DFT results

With LDA, we obtain for AgNCO (P21/m) a calculated direct gap Eg,dir of 3.115 eV.
With HSE06, we obtain for B1 BaTe (+1.5% biaxial strain in the (001) plane) a calculated direct gap Eg,dir of 2.787 eV.